HfZrTi2As2 in I4mm, #107, at 5 GPa by MACE-MPA-0 (machine-learned potential) => lowest ω_opt(Γ) (< 0 if imaginary) 105.7 cm-1